Formula, Symmetry, Case, observed, Method, Remark, Result
orthorhombic calcium titanate, -, -, electronic permittivity = 6.3 (perovskite), "HSE06, on the structure from r2SCAN", -, high-frequency dielectric constant (HSE06) 5.05
In₂BP₃O₁₂, No. 176, -, -, DFT (r2SCAN), -, pressure coefficient of the band gap dE_g/dP 58.3 meV/GPa; computed dE_g/d ln V -3.88 eV; computed volume deformation potential of the minimum direct band gap -3.88 eV; bulk modulus of elasticity 66.5 GPa
La₆AgAu, No. 139, -, -, DFT (r2SCAN), -, "resistivity × MFP, worst axis 106 ×10⁻¹⁶ Ω m²"
Cs₃Er₂Br₉, No. 167, -, -, r2SCAN+rVV10, -, average atomic basin volume of cesium from Bader analysis 38.8 Å³; average atomic basin volume of erbium from Bader analysis 15.1 Å³; average atomic basin volume of bromine from Bader analysis 39.0 Å³
MgIrSb, F-43m, -, -, DFT (r2SCAN), -, average Mg Bader charge 1.61 e; average Ir Bader charge -1.79 e; average Sb Bader charge 0.19 e
Be5CO5, Imm2, (010) surface, -, DFT (r2SCAN), -, surface energy per unit area 0.93 J/m2
manganite (manganese oxyhydroxide), -, absolute temperature 300 K, -, r2SCAN+U, -, κ_lat 19 W m⁻¹ K⁻¹; lattice thermal conductivity without isotope scattering 19 W m⁻¹ K⁻¹; lattice thermal conductivity of a polycrystal with 100 nm grains 12 W m⁻¹ K⁻¹; lattice component of thermal diffusivity 6.6 mm²/s; C_V/V 2.89 MJ/(m³ K); heat-capacity-weighted phonon–phonon linewidth in per cent of frequency 1.2
Ga₂AsP(112) [zincblende (110)] covered by dysprosium oxide (110), -, -, -, r2SCAN+rVV10 with HSE06 band edges, 4f levels left out, valence band offset ΔE_v (positive if lower in Ga₂AsP) -3.11 eV; conduction band offset ΔE_c (positive if lower in Ga₂AsP) 0.619 eV